non-crystalline indium-arsenic-selenium (17 at.% In, 29 at.% As and 54 at.% Se) by r2SCAN+rVV10 (remark: a learned potential made the glass) -> vibrational entropy at 300 K 5.00 k_B per atom, zero-point energy 25.1 meV/atom
Ti2CuPdGa2 [P-6m2] by PBEsol+DMFT -> electronic heat capacity coefficient γ 15.456 mJ/(mol K²)
MoMnAs, (110) film, about 8 Å thick (on the ordered crystal's own axes), with Fe for the outermost Mn by PBEsol+DMFT -> electronic heat capacity coefficient γ 4.650 mJ/(mol K²)
PtIrY2Si4 [Amm2] by r2SCAN meta-GGA -> energy above hull 22 meV/atom, cohesive energy 6.00 eV/atom, states at Fermi level 0.32 per eV per atom, unenhanced Sommerfeld coefficient 6.08 mJ/(mol K²), density 7.82 g/cm³, formation energy with spin-orbit coupling -1.031 eV/atom
Hf4SiC2P [P-6m2] by r2SCAN meta-GGA -> energy above hull 81 meV/atom, cohesive energy 7.13 eV/atom, states at Fermi level 0.31 per eV per atom, unenhanced Sommerfeld coefficient 5.92 mJ/(mol K²), density 10.79 g/cm³, formation energy with spin-orbit coupling -1.036 eV/atom
Rh3Nb [Pm-3m] by PBEsol+DMFT -> electronic heat capacity coefficient γ 5.840 mJ/(mol K²)
PdRhTiMg [F-43m] by r2SCAN meta-GGA -> energy above hull 81 meV/atom, cohesive energy 4.67 eV/atom, states at Fermi level 0.70 per eV per atom, unenhanced Sommerfeld coefficient 6.64 mJ/(mol K²), density 7.77 g/cm³
BiSnAu2 [R3m] by r2SCAN+rVV10 -> energy above hull 73 meV/atom, cohesive energy 3.41 eV/atom, states at Fermi level 0.43 per eV per atom, unenhanced Sommerfeld coefficient 4.08 mJ/(mol K²), density 12.32 g/cm³, formation energy with spin-orbit coupling 0.029 eV/atom